DFT results

compound; symmetry; method; result
CCoTm; P4₂/mmc, #131; r²SCAN; net magnetic moment excluding 4f moments 0.00 μB per formula unit
B₄Co₁₁Er₃; P6/mmm, #191; r²SCAN; "net magnetic moment excluding 4f moments 10.44 μB per formula unit; magnetization μ₀M without 4f moments 0.58 T"
Ba₄HoO₁₂Pt₃; C2/m, #12; r²SCAN; "net magnetic moment excluding 4f moments 0.95 μB per formula unit; magnetization μ₀M without 4f moments 0.037 T; Fermi-level spin polarization in percent (4f moments excluded) -62"
IrK₂O₇Sm₂; R3̄c, #167; r²SCAN; net magnetic moment excluding 4f moments 0.00 μB per formula unit